Ba(H2PO2)2 (Ccce) by r²SCAN+rVV10 → dE_g/dP -332 meV/GPa, calculated derivative of the band gap with respect to ln V 5.17 eV, calculated change in the smallest direct energy gap per unit volumetric strain 4.81 eV, bulk modulus (K) 15.6 GPa
triclinic C15H12ClN3O (P-1, #2) by r²SCAN+rVV10 → dE_g/dP -75.1 meV/GPa, calculated derivative of the band gap with respect to ln V 0.94 eV, calculated change in the smallest direct energy gap per unit volumetric strain 0.95 eV, bulk modulus (K) 12.5 GPa
CaIr4In2Ge4 (I-42m) by r2SCAN → dE_g/dP 3.2 meV/GPa, calculated derivative of the band gap with respect to ln V -0.48 eV, calculated change in the smallest direct energy gap per unit volumetric strain -0.69 eV, bulk modulus (K) 148 GPa
monoclinic BaAlBO4 (Cm, #8) by r2SCAN → dE_g/dP 53.1 meV/GPa, calculated derivative of the band gap with respect to ln V -5.62 eV, calculated change in the smallest direct energy gap per unit volumetric strain -5.35 eV, bulk modulus (K) 106 GPa
rhombohedral BaMnF6 (R-3m, #166) by r²SCAN+U → dE_g/dP 2.9 meV/GPa, calculated derivative of the band gap with respect to ln V -0.17 eV, calculated change in the smallest direct energy gap per unit volumetric strain -0.47 eV, fractional change in magnetic moment per fractional change in volume 0.07, bulk modulus (K) 59.4 GPa
DyAsO4 (I41/amd) by r2SCAN (remark: 4f levels left out) → dE_g/dP 41.1 meV/GPa, calculated derivative of the band gap with respect to ln V -5.88 eV, calculated change in the smallest direct energy gap per unit volumetric strain -5.88 eV, bulk modulus (K) 143 GPa
orthorhombic molybdic oxide (MoO3) (Pnma, #62) by r2SCAN → dE_g/dP 57.9 meV/GPa, calculated derivative of the band gap with respect to ln V -2.30 eV, calculated change in the smallest direct energy gap per unit volumetric strain -2.30 eV, bulk modulus (K) 39.7 GPa
tetragonal CuCoAlO4 (P4_122, #91) by r²SCAN+U → dE_g/dP -2.8 meV/GPa, calculated derivative of the band gap with respect to ln V 0.54 eV, calculated change in the smallest direct energy gap per unit volumetric strain 0.50 eV, fractional change in magnetic moment per fractional change in volume 0.26, bulk modulus (K) 198 GPa